Calculated properties

crystal  space group  theory  result
Fe₈TiSc₃  R3m  r²SCAN  Bader partial charge averaged over Sc sites 1.43 e; Bader partial charge averaged over Ti sites 1.16 e; Bader partial charge averaged over Fe sites -0.68 e
C8H20AlNO  P-1  r2SCAN+rVV10  Bader partial charge averaged over N sites -0.55 e; Bader partial charge averaged over H sites 0.01 e; Bader partial charge averaged over Al sites 2.44 e; Bader partial charge averaged over C sites -0.11 e; Bader partial charge averaged over O sites -1.16 e
AcTeF  P-6m2  r2SCAN+rVV10  Bader partial charge averaged over Ac sites 2.13 e; Bader partial charge averaged over Te sites -1.26 e; Bader partial charge averaged over F sites -0.87 e
MgCoFe₂Ti₃P₆O₂₄  P1  r2SCAN+U  Bader partial charge averaged over Mg sites 1.80 e; Bader partial charge averaged over Co sites 1.51 e; Bader partial charge averaged over Fe sites 1.53 e; Bader partial charge averaged over Ti sites 2.27 e; Bader partial charge averaged over P sites 3.90 e; Bader partial charge averaged over O sites -1.52 e
Ga₂Mg₃Ca₂  C2/m  r²SCAN  Bader partial charge averaged over Ca sites 1.31 e; Bader partial charge averaged over Mg sites 0.94 e; Bader partial charge averaged over Ga sites -2.73 e
NaErCl4  P2/c  r2SCAN+rVV10  Bader partial charge averaged over Na sites 0.89 e; Bader partial charge averaged over Er sites 2.13 e; Bader partial charge averaged over Cl sites -0.76 e
BiBaRbO₄  I4mm  r²SCAN  Bader partial charge averaged over Rb sites 0.83 e; Bader partial charge averaged over Ba sites 1.60 e; Bader partial charge averaged over Bi sites 2.54 e; Bader partial charge averaged over O sites -1.24 e
Cs₃ErAs₂O₈  P-3m1  r²SCAN  Bader partial charge averaged over Cs sites 0.87 e; Bader partial charge averaged over Er sites 2.30 e; Bader partial charge averaged over As sites 2.80 e; Bader partial charge averaged over O sites -1.32 e
K3Y2PuSe6  C2/m  r2SCAN+rVV10  Bader partial charge averaged over K sites 0.80 e; Bader partial charge averaged over Y sites 1.98 e; Bader partial charge averaged over Pu sites 1.75 e; Bader partial charge averaged over Se sites -1.35 e
ZrGeTe₃Se  Cmc2₁  r2SCAN+rVV10  Bader partial charge averaged over Zr sites 1.75 e; Bader partial charge averaged over Ge sites 0.22 e; Bader partial charge averaged over Te sites -0.44 e; Bader partial charge averaged over Se sites -0.65 e
NH₂TeF₅  P2₁  r2SCAN+rVV10  Bader partial charge averaged over N sites -1.21 e; Bader partial charge averaged over H sites 0.47 e; Bader partial charge averaged over Te sites 3.65 e; Bader partial charge averaged over F sites -0.68 e
C₂₄H₃₄O₁₄  P-1  r2SCAN+rVV10  Bader partial charge averaged over C sites 0.42 e; Bader partial charge averaged over H sites 0.22 e; Bader partial charge averaged over O sites -1.25 e
Dy2Al3Si2  C2/m  r²SCAN  Bader partial charge averaged over Dy sites 1.35 e; Bader partial charge averaged over Al sites 0.32 e; Bader partial charge averaged over Si sites -1.82 e
WYN₃  C2/c  r²SCAN  Bader partial charge averaged over Y sites 2.14 e; Bader partial charge averaged over W sites 2.49 e; Bader partial charge averaged over N sites -1.54 e
ThTl₄Te₄  C2/m  r2SCAN+rVV10  Bader partial charge averaged over Tl sites 0.41 e; Bader partial charge averaged over Th sites 2.03 e; Bader partial charge averaged over Te sites -0.92 e
K2H2Se  C2/c  r²SCAN  Bader partial charge averaged over K sites 0.79 e; Bader partial charge averaged over H sites -0.03 e; Bader partial charge averaged over Se sites -1.52 e
AuSrBa  Pbca  r²SCAN  Bader partial charge averaged over Ba sites 1.00 e; Bader partial charge averaged over Sr sites 1.09 e; Bader partial charge averaged over Au sites -2.09 e
CaSb₂O₄  C2/m  r2SCAN+rVV10  Bader partial charge averaged over Ca sites 1.63 e; Bader partial charge averaged over Sb sites 1.88 e; Bader partial charge averaged over O sites -1.35 e
Zn₂AgSr₆  C2/m  r²SCAN  Bader partial charge averaged over Sr sites 0.94 e; Bader partial charge averaged over Ag sites -2.02 e; Bader partial charge averaged over Zn sites -1.81 e
Al₈C₃N₄  R-3m  r²SCAN  Bader partial charge averaged over Al sites 2.43 e; Bader partial charge averaged over C sites -3.18 e; Bader partial charge averaged over N sites -2.47 e
Mg₂Na₁₄O₉  P-3  r²SCAN  Bader partial charge averaged over Na sites 0.83 e; Bader partial charge averaged over Mg sites 1.70 e; Bader partial charge averaged over O sites -1.66 e
AuPdF₄  C2/c  r²SCAN  Bader partial charge averaged over Pd sites 1.53 e; Bader partial charge averaged over Au sites 0.81 e; Bader partial charge averaged over F sites -0.58 e
Al₇GaLa₂  P-4m2  r²SCAN  Bader partial charge averaged over La sites 1.36 e; Bader partial charge averaged over Ga sites -1.22 e; Bader partial charge averaged over Al sites -0.21 e
Au₅Pt₃  P2/m  r²SCAN  Bader partial charge averaged over Pt sites -0.08 e; Bader partial charge averaged over Au sites 0.05 e